compound  space group  theory  remark  result
Cd2MnO3 (cadmium manganese oxide)  P63mc, no. 186  HISS  not the ground state  unit-cell volume 182.0 Å³; number of atoms in the cell 12; volume per atom 15.16 Å³
KFeO3 (potassium iron oxide)  Pm-3m, no. 221  HSE06 hybrid DFT  -  unit-cell volume (5 atoms) 56.04 Å³
ZrNbGeS6  P3m1, no. 156  rVV10  -  unit-cell volume (9 atoms) 188.9 Å³
Ba2Cd4InSi3  P-4m2  HISS  -  unit-cell volume 250.8 Å³; number of atoms in the cell 10
L10 FePt  -  r2SCAN meta-GGA  -  unit-cell volume 27.82 Å³; number of atoms in the cell 2
Ag3Sn intermetallic  Pmm2, no. 25  DFT (PBEsol)  -  unit-cell volume (Z = 1) 73.47 Å³; volume per atom 18.37 Å³
KAlF4 (potassium aluminum fluoride)  P21/m, no. 11  r2SCAN meta-GGA  -  unit-cell volume (Z = 4) 326.6 Å³; volume per atom 13.61 Å³
Sc2H2IBr3  P3m1, no. 156  rev-vdW-DF2  -  unit-cell volume (8 atoms) 162.9 Å³
LiSi2As3  Cc, no. 9  r2SCAN meta-GGA  -  unit-cell volume 513.1 Å³; number of formula units Z 4
Sr2ZnSiS5  P21, no. 4  r2SCAN meta-GGA  -  unit-cell volume (72 atoms) 1742 Å³; volume per atom 24.20 Å³
Pd2TiSn intermetallic  I4/mmm, no. 139  r2SCAN meta-GGA  -  unit-cell volume 131.9 Å³; number of formula units Z 2; volume per atom 16.49 Å³
LuU2O6  P-1  r2SCAN meta-GGA  -  unit-cell volume (Z = 2) 230.0 Å³
PbEuCu2F8  I422  r2SCAN meta-GGA  -  unit-cell volume (Z = 2) 340.3 Å³; volume per atom 14.18 Å³
BeGeAs2  Cm, no. 8  DFT (PBE)  -  unit-cell volume (8 atoms) 163.4 Å³
Na2BeGeO4  Pc  r2SCAN meta-GGA  -  unit-cell volume 180.8 Å³; number of atoms in the cell 16; volume per atom 11.30 Å³
Mn2Fe2PdZn intermetallic  Cm, no. 8  r2SCAN meta-GGA  -  unit-cell volume 160.8 Å³; number of formula units Z 2
Sn5Ge11 (tin germanide)  Pm, no. 6  DFT (PBEsol)  -  unit-cell volume 421.9 Å³; number of atoms in the cell 16
GePbCSn  R3m  DFT-LDA  -  unit-cell volume (hexagonal axes) 278.8 Å³; number of atoms in the cell 12
Sr2ScNbO6 (strontium scandium niobium oxide)  Pmm2, no. 25  MACE-MPA-0 (machine-learned potential)  -  unit-cell volume (10 atoms) 139.4 Å³
CoNi5 intermetallic  Cmmm, no. 65  HSEsol  -  unit-cell volume 127.6 Å³; number of atoms in the cell 12
Sc4In2AlN7 (scandium indium aluminum nitride)  R3m, no. 160  DFT (PBE)  -  unit-cell volume (hexagonal axes) 484.4 Å³; number of formula units Z 3
BNSe  P21, no. 4  r²SCAN+rVV10  -  unit-cell volume (36 atoms) 559.1 Å³
BaPt2Sb2 (barium platinum antimonide)  C2/m, no. 12  r2SCAN meta-GGA  -  unit-cell volume (Z = 4) 487.4 Å³
MnFe2Co4Ni5 intermetallic  Pmmm, no. 47  MACE-MPA-0 (machine-learned potential)  -  unit-cell volume (Z = 1) 135.2 Å³
Ni2AlSi3 (nickel aluminum silicide)  P-4m2, no. 115  r2SCAN meta-GGA  -  unit-cell volume 79.44 Å³; number of formula units Z 1
Ca2Y2O5 (calcium yttrium oxide)  C2/m, no. 12  r2SCAN meta-GGA  -  unit-cell volume (Z = 2) 274.1 Å³; volume per atom 15.23 Å³
Hg2SiO4  Fddd, no. 70  PBE+D3(BJ)  -  unit-cell volume (Z = 8) 820.4 Å³; volume per atom 14.65 Å³
HgZnS2 (mercury zinc sulfide)  P-3m1, no. 164  PBEsol+D3(BJ)  doubtful: it relaxed to a cell whose proportions differ from the given one's by over 8%  unit-cell volume 171.1 Å³; number of atoms in the cell 8
Mn2Co4GeSb  R-3m  DFT-LDA  -  unit-cell volume (hexagonal axes) 282.8 Å³; number of atoms in the cell 24
Li2TaNbO6 (lithium tantalum niobium oxide)  R3, no. 146  SevenNet-0+D3(BJ) (machine-learned potential)  -  unit-cell volume (hexagonal axes) 319.8 Å³; number of atoms in the cell 30
VO(OH)2  Cmcm, no. 63  r²SCAN+D4  -  unit-cell volume (24 atoms) 196.6 Å³
CaInVF6  P312  r2SCAN meta-GGA  -  unit-cell volume (Z = 1) 158.4 Å³; volume per atom 17.60 Å³